Calculated properties

r²SCAN run on La₂BaSiN₄ [I4̄2d] finished: density = 6.34 g/cm³, energy above competing phases = 172 meV/atom, cohesive energy = 5.49 eV/atom
r²SCAN run on NbNaTe₂ [P6₃/mmc] finished: density = 6.04 g/cm³, energy above competing phases = 6 meV/atom, cohesive energy = 3.78 eV/atom